Calculated properties

Formula, Symmetry, Method, Result
LaB, "Cmcm, orthorhombic", r2SCAN+rVV10, unit cell volume (8 atoms) 177.2 Å³
In₃GaP₄, "R3m, rhombohedral", GFN1-xTB (tight binding), "conventional cell volume (hexagonal axes, 24 atoms) 607.6 Å³; volume per atom 25.32 Å³"
Sb₂SiS₅, "I4mm, tetragonal", r2SCAN+rVV10, cell volume V (16 atoms) 404.8 Å³
Ni₂ZrSb, "Fm3̄m, cubic", r2SCAN meta-GGA, conventional cell volume 246.2 Å³; number of formula units Z 4; volume per atom 15.39 Å³
YRh2Bi, P4/mmm, r2SCAN meta-GGA, cell volume 77.20 Å³; number of atoms in the cell 4
stannite copper manganese tin selenide, "I4̄2m, tetragonal", GGA-PBE, unit cell volume 392.9 Å³; number of atoms in the cell 16
titanium dioxide (TiO₂), "P3₁21, trigonal", GGA-PBE, volume of the unit cell (Z = 3) 181.5 Å³
CuCo4S8, F-43m, r2SCAN meta-GGA, unit cell volume (52 atoms) 822.1 Å³; volume per atom 15.81 Å³
Y2TaNbO8, Pnc2, MACE-MPA-0 (machine-learned potential), conventional cell volume (24 atoms) 316.1 Å³
Ni₃Pt, "Pmm2, orthorhombic", r2SCAN meta-GGA, volume of the conventional unit cell (4 atoms) 48.00 Å³
In₃Pb, "Pm3̄m, cubic", GGA-PBEsol, conventional cell volume 108.1 Å³; number of formula units Z 1; volume per atom 27.04 Å³
AgGa₂As₂, "Cmmm, orthorhombic", DFT-LDA, unit cell volume (Z = 2) 184.9 Å³
Ge₄Sn₂SeTe₅, "P3m1, trigonal", GGA-PBEsol, unit cell volume (Z = 1) 324.2 Å³
tantalum dinitride (TaN₂), "Immm, orthorhombic", r2SCAN meta-GGA, unit-cell volume (Z = 4) 147.1 Å³
CsRb₂SbSe₄, "I4̄, tetragonal", r2SCAN+rVV10, unit cell volume 669.4 Å³; number of formula units Z 2
Ba₂SrTlO, "P4/mmm, tetragonal", BLYP, cell volume V 169.5 Å³; number of formula units Z 1; volume per atom 33.89 Å³
cadmium cyanamide (CdCN₂), "R3̄m, rhombohedral", GGA-PBEsol, "cell volume V (hexagonal axes, 12 atoms) 156.2 Å³; volume per atom 13.02 Å³"
MoMn₃As₃, "C2/m, monoclinic", r2SCAN+rVV10, volume of the conventional unit cell (56 atoms) 930.7 Å³
Na₃GaP₂, "Ibam, orthorhombic", r2SCAN+rVV10, volume of the unit cell (Z = 4) 532.1 Å³
yttrium niobate (YNbO₄), "I4̄m2, tetragonal", SevenNet-0 (machine-learned potential), cell volume V 183.5 Å³; number of formula units Z 2
Sr₂Ca₆La, "P6̄m2, hexagonal", r2SCAN meta-GGA, unit cell volume (9 atoms) 411.8 Å³
TaZrCN, "Pmm2, orthorhombic", GGA-PBEsol, cell volume 90.82 Å³; number of formula units Z 2
SrGaH5, R32, r2SCAN meta-GGA, "volume of the conventional unit cell (hexagonal axes, Z = 3) 230.6 Å³"
magnesium tin nitride (MgSnN₂), "R3̄m, rhombohedral", AM05, unit cell volume (hexagonal axes) 184.1 Å³; number of atoms in the cell 12